Computed values

## hexagonal AlBNSb (#187)
PBE+D3(BJ) results
unit cell volume: 70.58 Å³
number of atoms in the cell: 4

## Fe2Ni7 (P-31m)
DFT (r2SCAN) results
conventional cell volume: 97.38 Å³
number of formula units Z: 1

## monoclinic Zn₃MgSe₃Te (#8)
DFT (r2SCAN) results
unit cell volume: 401.6 Å³
number of formula units Z: 2

## trigonal Zn₄SnMgO₆ (#156)
MACE-MPA-0 (machine-learned potential) results
cell volume V (Z = 1): 159.7 Å³

## rhombohedral GaIn₃ScN₅ (#160)
PET-OMat-S (machine-learned potential) results
unit cell volume (hexagonal axes): 448.2 Å³
number of formula units Z: 3
volume per atom: 14.94 Å³

## C14H16Cl2N2O6 (P-1)
r2SCAN+D3(BJ) results
remark: doubtful
volume of the unit cell (40 atoms): 376.3 Å³

## monoclinic Al₃NiPt₂Zr₂Hf (#8)
SevenNet-l3i5 (machine-learned potential) results
unit-cell volume (36 atoms): 620.9 Å³

## tetragonal BiIn (#129)
vdW-DF-cx results
unit-cell volume (4 atoms): 117.6 Å³
volume per atom: 29.40 Å³

## tetragonal CrMg₃S₄ (#140)
hybrid DFT (HSE06) results
conventional cell volume (32 atoms): 557.4 Å³

## VBO4 (P3121)
r2SCAN+U results
volume of the conventional unit cell: 213.1 Å³
number of atoms in the cell: 18

## Ni2PtB3 (C2/m)
DFT (r2SCAN) results
cell volume (24 atoms): 232.1 Å³
volume per atom: 9.672 Å³

## cubic GeBr₄ (#215)
PET-OMat-S+D3(BJ) (machine-learned potential) results
unit-cell volume: 180.5 Å³
number of formula units Z: 1